DFT results

r2SCAN+rVV10 with HSE06 band edges gives Br on Se's site in AsSe2 in C2 (site 4c at 0.17 0.79 0.85) a (+/0) CTL above the VBM of 0.99 eV, a (+/0) CTL below the CBM of 0.78 eV, a (0/-) CTL above the VBM of 1.35 eV and a (0/-) CTL below the CBM of 0.42 eV.
r2SCAN with HSE06 band edges gives a missing Al atom (v_Al) in beta-Ca3Al2N4 a (2-/3-) CTL above the VBM of 1.48 eV and a (2-/3-) CTL below the CBM of 2.26 eV.
DD-RSH-CAM predicts that Ru incorporated on the Ta sublattice (Ru_Ta) in tantalum(V) nitride in Cmcm, No. 63 (8f site, fractional coordinates 0, 0.13, 0.56) has a (0/-) CTL above the VBM of 1.16 eV and a (0/-) CTL below the CBM of 1.20 eV.
r2SCAN with HSE06 band edges gives Cr incorporated on the Zr sublattice (Cr_Zr) in strontium hexafluorozirconate in Cmme, No. 67 a (-/2-) CTL above the VBM of 6.75 eV and a (-/2-) CTL below the CBM of 1.97 eV.
r2SCAN with HSE06 band edges predicts that Sb incorporated on the Ge sublattice (Sb_Ge) in Ge1 Mg2 N4 Sn1 in Pmn21, No. 31 has a (+/0) CTL above the VBM of 2.70 eV and a (+/0) CTL below the CBM of 0.03 eV.
PBE0 predicts that N on O's site next to interstitial H in HfSiO4 in I41/amd (remark: N_O–H_i(+6) may not be converged; the host may rearrange around N_O–H_i(+6)) has a (6+/2+) CTL above the VBM of 0.99 eV.
r2SCAN with HSE06 band edges gives interstitial Se in Zn3Se2S in Cc a (2+/+) CTL above the VBM of 0.31 eV and a (2+/+) CTL below the CBM of 2.36 eV.
DFT-HSE06 gives antisite S on the Bi sublattice (S_Bi) in Bi1 In1 S3 in Pnma, No. 62 a (+/-) CTL above the VBM of 1.21 eV and a (+/-) CTL below the CBM of 0.96 eV.
DFT-HSE06 predicts that H incorporated on the O site (H_O) in W–O glass (25 at.% W and 75 at.% O) (site-to-site average) (remark: this method failed its lab check; a learned potential made the glass; the carrier often lies away from the defect) has a (0/-) CTL above the VBM of 3.44 eV, a (0/-) CTL below the CBM of 0.33 eV, a (+/-) CTL above the VBM of 3.44 eV and a (+/-) CTL below the CBM of 0.33 eV.
r2SCAN with HSE06 band edges predicts that Li incorporated on the Ge sublattice (Li_Ge) in potassium germyl in P21/m, No. 11 has a (+/-) CTL above the VBM of 1.97 eV and a (+/-) CTL below the CBM of 1.15 eV.
DFT-HSE06 gives a vacancy of N next to a vacancy of Si in Si2N2O in Cmc21 (remark: v_N–v_Si can rearrange into a lower defect) a (2+/+) CTL above the VBM of 0.39 eV, a (2+/+) CTL below the CBM of 6.22 eV, a (+/0) CTL above the VBM of 0.95 eV and a (+/0) CTL below the CBM of 5.65 eV.
r2SCAN+rVV10 with HSE06 band edges gives Sr on Th's site in SrThBr6 in Pmma (remark: further charges may be stable) a (-/2-) CTL above the VBM of 1.15 eV and a (-/2-) CTL below the CBM of 2.66 eV.
r2SCAN+rVV10 with HSE06 band edges gives interstitial Sb in stibioclaudetite (SbAsO3) in P21/c a (3+/+) CTL above the VBM of 1.85 eV, a (3+/+) CTL below the CBM of 2.65 eV, a (-/3-) CTL above the VBM of 3.96 eV and a (-/3-) CTL below the CBM of 0.54 eV.
PBE0 gives Al on Ge's site next to Al on Ge's site in rutile GeO2 in P42/mnm a (0/-) CTL above the VBM of 0.64 eV and a (-/2-) CTL above the VBM of 1.25 eV.
DFT-HSE06 gives interstitial H in BeAl2SiN4 in I-42m a (+/-) CTL above the VBM of 3.67 eV and a (+/-) CTL below the CBM of 1.02 eV.
DFT-r2SCAN predicts that the B-vacancy pair (B_Ga–v_As) in gallium arsenide (remark: B_Ga–v_As can rearrange into a lower defect) has a (3+/+) CTL above the VBM of -0.12 eV.